Calculated properties

Compound	Symmetry	System	Theory	Result
baddeleyite-type HfO2	-	carbon–lanthanum defect pair (C_{O}–La_{Hf})	hybrid DFT (HSE06)	(-/2-) level relative to the valence band maximum 3.68 eV; (-/2-) level's depth below the conduction band minimum 2.00 eV; (2-/3-) level relative to the valence band maximum 3.86 eV; (2-/3-) level's depth below the conduction band minimum 1.82 eV
3C-SiC	F-43m, no. 216	nickel substitutional on silicon (Ni_{Si})	DD-RSH-CAM	(+/0) level relative to the valence band maximum 0.60 eV; donor ionization energy (+/0) 1.86 eV; acceptor ionization energy (0/-) 0.97 eV; (0/-) level's depth below the conduction band minimum 1.49 eV; (-/2-) level relative to the valence band maximum 2.07 eV; (-/2-) level's depth below the conduction band minimum 0.39 eV